First-principles data

Q: What does r²SCAN+U give for MnHfF₆ (R3̄) (300 K)?
A: The phonon frequency below which 50% of the heat is carried is 54 1/cm and the phonon frequency below which 90% of the heat is carried is 210 1/cm.

Q: What does r2SCAN meta-GGA give for MgTiCo₄ (110) (F4̄3m) (MgTiCo₂ termination above 2 Co)?
A: The work function is 4.02 eV.

Task: estimate the HSE06 hybrid DFT result for a pair made of an Y-on-Hf substitution and a Sc-on-Hf substitution in ordered Hf₀.₅Zr₀.₅O₂ (Pc) (ordered alloy) (remark: the host may rearrange around Sc_Hf–Y_Hf(+1)).
Answer: transition level ε(+/0) measured from the VBM 0.60 eV and transition level ε(+/0) measured down from the CBM 4.98 eV

Task: estimate the DFT (PBEsol) result for LaPbSbO₆ (P312) ((112̄0) plane strained biaxially by -1%).
Answer: energy difference ΔE with respect to the unstrained lattice 1.485 meV atom⁻¹ and mean biaxial stress (tension positive) -1.616 GPa

Q: What does HSE06 hybrid DFT give for ordered Na₀.₁₂₅Li₀.₈₇₅O (Imm2)?
A: The D_calc is 2.012 g/cm^3, the average nearest-neighbor distance ⟨d_NN⟩ is 1.707 angstrom, the unit-cell edge length a is 6.666 angstrom, the length of lattice vector b is 7.032 angstrom, the length of lattice vector c is 7.026 angstrom and the mean interatomic distance between lithium and its 4 nearest neighbouring atoms is 1.934 angstrom.

Task: estimate the r2SCAN meta-GGA result for Zr₃Pd₂PtZn₃ (P6̄2m).
Answer: optical reflectivity R at 450 nm 50 %, optical reflectivity R at 550 nm 57 %, optical reflectivity R at 633 nm 58 % and optical reflectivity R at 650 nm 58 %

Task: estimate the r²SCAN+U result for Sr4MnRuO8 (Cmmm).
Answer: net magnetic moment μ 0.00 Bohr magnetons per atom

Task: estimate the r²SCAN+rVV10 result for Cs₂Rh₂NpS₆ (C2/m).
Answer: zz component of the Cs electric-field-gradient tensor in its principal axis system -18.5 ×10²¹ V/m², η_Q(Cs) 0.09, Cs quadrupolar coupling magnitude 1.53 MHz, Cs NQR frequency ν_NQR (highest line) 0.328 MHz, zz component of the Rh electric-field-gradient tensor in its principal axis system -1.13 ×10²¹ V/m² and η_Q(Rh) 0.96

Task: estimate the r2SCAN meta-GGA result for Ca₃Pt₂As₄ (C2/m).
Answer: elastic stiffness C46 -8.3 GPa

Task: estimate the r²SCAN+U result for Cu2FeGaO4 (P-3m1).
Answer: avg. Bader charge (Cu) 0.60 e, avg. Bader charge (Fe) 1.90 e, avg. Bader charge (Ga) 1.99 e and avg. Bader charge (O) -1.27 e

Task: estimate the HSE06 hybrid DFT result for a pair made of a Cu interstitial and a La-on-Al substitution in sapphire (aluminum oxide) (remark: the host may rearrange around La_Al–Cu_i(-1); the host may rearrange around Cu_i(-1)).
Answer: binding energy (Fermi level at the conduction band minimum, energy released on pairing) 0.75 eV

Task: estimate the r2SCAN meta-GGA result for Sr2RhAgC (P4/mmm).
Answer: strontium 4d density of states at the Fermi energy per eV per strontium atom 0.34, rhodium 4d density of states at the Fermi energy per eV per rhodium atom 0.30, silver 4d density of states at the Fermi energy per eV per silver atom 0.014 and carbon 2p density of states at the Fermi energy per eV per carbon atom 0.28

Q: What does SG4 give for NiAlP (F4̄3m)?
A: The lowest Γ-point phonon frequency excluding acoustic modes (imaginary reported as negative) is 267.7 1/cm.

Q: What does r²SCAN+U give for Cs₃NiF₇ (P4/mbm)?
A: The B_0 is 27 GPa.

Task: estimate the r²SCAN+rVV10 result for KNpS₂ (R3̄m).
Answer: hole effective mass in the ab plane 0.71 m_0 and hole mass parallel to the c-axis 7.6 m_0

Task: estimate the HSE06 hybrid DFT result for a Bi-on-As substitution (site 3 of 5) in Ga₆PAs₅ (Pm) (1/10 substitution).
Answer: calculated largest energy gap near the Fermi level 1.017 eV and calculated occupied-unoccupied gap 1.017 eV

Q: What does r²SCAN+rVV10 give for Rb₂IrN₂ (P3̄m1)?
A: The N–N nearest-neighbor distance is 1.22 angstrom, the minimum Ir–N interatomic distance is 1.85 angstrom and the minimum Rb–N interatomic distance is 3.10 angstrom.

Q: What does r2SCAN meta-GGA give for IrGa₂Sn (Cmcm)?
A: The number of electrons in occupied 5s states per Sn atom is 1.4, the centre of gravity of the occupied Sn 5s states with respect to the Fermi energy is -7.44 eV, the number of electrons in occupied 5p states per Sn atom is 2.2 and the centre of gravity of the occupied Sn 5p states with respect to the Fermi energy is -4.46 eV.

Q: What does r²SCAN+D3(BJ) give for Ti substituting for Hg in Cu2HgSnTe4 (I-42m) (1 in 4) (remark: doubtful)?
A: The net spin magnetization integrated over the cell is 0.444 Bohr magnetons and the highest spin moment of any atom is 0.681 Bohr magnetons.

Q: What does r2SCAN meta-GGA give for Sc₄Ga₂O (I4/mmm)?
A: The net magnetic moment μ is 0.00 Bohr magnetons per atom.

Q: What does r²SCAN shifted to the HSE06 gap give for Na₂BaSnO₄ (I4̄2m)?
A: The long-wavelength refractive index is 1.78, the ε_∞ is 3.17, the index of refraction at 589 nm is 1.82, the static electronic birefringence is 0.011, the birefringence value (Δn) at λ = 589 nm is 0.014 and the V-number is 29.

Task: estimate the r2SCAN meta-GGA result for Y2Ag3ZnAl4 (P-4m2).
Answer: plasma energy ħω_p 5.31 eV, Fermi-surface rms average of v_F 7.24 ×10⁵ m/s, ρλ 13.4 ×10⁻¹⁶ Ω m², lowest Drude plasma frequency 4.85 eV, Drude plasma energy (maximum over directions) 5.52 eV and resistivity scaling figure of merit ρλ for the best axis 12.3 ×10⁻¹⁶ Ω m²

Q: What does r2SCAN meta-GGA give for BaMgMnS₃ (Cmcm)?
A: The calculated bandgap energy is 1.91 eV.

Task: estimate the r2SCAN meta-GGA result for Rh₄GaSb (Cmcm).
Answer: zz component of the Ga electric-field-gradient tensor in its principal axis system -1.87 ×10²¹ V/m², η_Q(Ga) 0.88, Ga quadrupolar coupling magnitude 7.72 MHz, Ga NQR frequency ν_NQR (highest line) 4.33 MHz, zz component of the Sb electric-field-gradient tensor in its principal axis system 19.5 ×10²¹ V/m² and η_Q(Sb) 0.27

Q: What does r2SCAN meta-GGA give for NbVRu₄Zn₂ (P4/mmm) (SL with (m, n) = (1, 1))?
A: The E_f is -0.30 eV/atom.

Q: What does r2SCAN meta-GGA give for CaIr (P6₃/mmc)?
A: The elastic stiffness C11 is 115 GPa, the elastic stiffness C12 is 45.5 GPa, the elastic stiffness C13 is 44.0 GPa, the elastic stiffness C33 is 345 GPa and the elastic stiffness C44 is 22.0 GPa.

Q: What does r²SCAN+rVV10 give for C₁₀H₁₄B₂Cl₄N₂O₄Pd (P1̄)?
A: The effective electron mass at 7° to the c direction is 0.87 m_0, the electron effective mass m* along a direction tilted 8° from the reciprocal axis a* is 1.7 m_0 and the m_e* at 14° from the (010) plane normal is 6.6 m_0.

Task: estimate the r2SCAN meta-GGA result for ScPdAg (Cmcm) (at the lattice parameters of ScPdZn).
Answer: calculated bandgap energy 0.00 eV

Task: estimate the r²SCAN+rVV10 result for Sr₅SnSe₆ (C2/m).
Answer: one-dimensional rms displacement of Sr atoms at 298 K 0.100 angstrom, one-dimensional rms displacement of Sn atoms at 298 K 0.126 angstrom and one-dimensional rms displacement of Se atoms at 298 K 0.101 angstrom

Task: estimate the diffusion Monte Carlo on cohesion (with LDA's fixed nodes, against r²SCAN) result for CaBe₄CN₂ (R3̄m).
Answer: diffusion Monte Carlo correction to the cohesive energy -0.25 eV/atom

Q: What does r2SCAN meta-GGA give for Ca₂AlO₄ (I4/mmm)?
A: The normalized volume derivative of the magnetic moment, (V/M)(dM/dV) is 0.19 and the bulk modulus of elasticity is 142 GPa.

Task: estimate the DFT-LDA result for Ca₆NiAs₂ (P6̄2m).
Answer: density of states within about 0.2 eV of the Fermi energy 0.624 states/eV per atom